{"formula": "KNaCl2", "sg": "Imma", "xc": "r²SCAN", "magnetic moment [μB per formula unit]": 0.00}
{"formula": "CsLi2NbS4", "sg": "Ama2", "xc": "r²SCAN", "magnetic moment [μB per formula unit]": 0.00}
{"formula": "Eu₂TeF₂", "sg": "I4/mmm, tetragonal", "xc": "r²SCAN", "net magnetic moment [μB per formula unit]": 14.0}
{"formula": "thallium silver fluoride (TlAgF₅)", "sg": "Immm, orthorhombic", "xc": "r²SCAN", "magnetic moment [μB per formula unit]": 0.00}
{"formula": "beryllium carbonate", "sg": "C222₁, orthorhombic", "xc": "r²SCAN", "net moment [μB/formula unit]": 0.00}
{"formula": "potassium palladium zirconium fluoride (KPdZrF₇)", "sg": "Pnna, orthorhombic", "xc": "r²SCAN", "total magnetic moment per formula unit [μB]": 0.00}
{"formula": "hexagonal niobium disilicide", "xc": "AM05", "magnetic moment per formula unit [μB]": 0.00}
{"formula": "cesium cadmium sulfide (Cs₂Cd₃S₄)", "sg": "Ccce, orthorhombic", "xc": "r2SCAN+rVV10", "net moment per formula unit [μB]": 0.00}
{"formula": "potassium sodium aluminum hydride (K₄Na₂Al₂H₁₁)", "sg": "P4mm, tetragonal", "xc": "r²SCAN", "net moment per formula unit [μB]": 0.00}
{"formula": "Mn-Fe-Co-Al compound Mn₂FeCoAl₈", "sg": "I4/mmm, tetragonal", "xc": "r2SCAN+SOC", "remark": "another spin order may be lower", "total magnetic moment per formula unit [μB]": 5.16}
{"formula": "lithium nickel oxide (LiNi₃O₄)", "sg": "Immm, orthorhombic", "xc": "r²SCAN", "net moment [μB/formula unit]": 1.00}
{"formula": "sodium lithium molybdenum fluoride (NaLi₂MoF₆)", "sg": "R3̄, rhombohedral", "xc": "mBJ", "remark": "another spin order may be lower", "total spin moment [μB per formula unit]": 3.0}
{"formula": "La3ThN4", "sg": "Pm-3m", "xc": "GGA-PBE", "total magnetic moment [μB/formula unit]": 0.00}
{"formula": "Zr-Mn-Ga-Pb compound ZrMn₆GaPb₅", "sg": "P6̄m2, hexagonal", "xc": "r²SCAN", "remark": "not the ground state", "magnetic moment [μB/formula unit]": 22.64}
{"formula": "cesium gadolinium chloride (Cs₃Gd₂Cl₉)", "sg": "P3̄m1, trigonal", "xc": "r2SCAN+rVV10", "net moment per formula unit [μB]": 0.00}
{"formula": "Ca(OH)Br·H2O", "sg": "Pmm2", "xc": "r2SCAN+D3", "total magnetic moment [μB/formula unit]": 0.00}
{"formula": "tantalum cobalt silicide (Ta₅CoSi₂)", "sg": "I4/mcm, tetragonal", "xc": "r²SCAN", "total magnetic moment [μB per formula unit]": 0.00}
{"formula": "Hf2MoPd", "sg": "Fm-3m", "xc": "r2SCAN+rVV10", "total magnetic moment [μB per formula unit]": 0.00}
{"formula": "Fe2NiTe2", "sg": "Ibam", "xc": "BEEF-vdW", "remark": "other calculations of this phase find no net moment", "total spin moment [μB per formula unit]": 5.72}
{"formula": "G-phase Fe₁₆Nb₆Si₇", "xc": "r²SCAN", "total spin moment [μB per formula unit]": 0.00}
{"formula": "Li-Ni-Al compound LiNiAl₂", "sg": "Fm3̄m, cubic", "xc": "r²SCAN", "magnetic moment per formula unit [μB]": 0.00}
{"formula": "magnesium cobalt arsenide (MgCoAs)", "sg": "P4/nmm, tetragonal", "xc": "r²SCAN", "total magnetic moment [μB/formula unit]": 0.00}
{"formula": "Fe₁₁Ba₂Ge₂O₂₂", "sg": "P3̄m1, trigonal", "xc": "r2SCAN+U", "net moment per formula unit [μB]": 14.00}
{"formula": "Gd-Ni-Zn compound Gd₂NiZn₃", "sg": "Pmm2, orthorhombic", "xc": "r²SCAN", "remark": "another spin order may be lower", "total magnetic moment per formula unit [μB]": 14.89}